Calculated properties

Formula; Space group; Functional; Thermal pressure coefficient at 300 K (r2SCAN) [MPa/K]
antifluorite Na2S; Fm-3m; r²SCAN; 2.25